Calculated properties

MnNaAs [P4/nmm, #129], double counting: following, bands: r2scan, kelvin: 600, wavelength: 5000 | r²SCAN+DMFT at 600 K with no U on the anions | R(5000 nm) from DMFT 24 % | α_DMFT(λ = 5000 nm) 0.0 per μm | photon energy at which an insulator's DMFT absorption coefficient reaches 5 μm⁻¹ 1.5 eV | DMFT-calculated solar absorptivity of the insulator at a film thickness of 200 nm 69 %